Calculated properties

At the DFT (PBEsol) level, Y₅Zr₆NbN₁₂ (P4/mmm, tetragonal) shows a magnetic moment per atom of 0.00 μB/atom.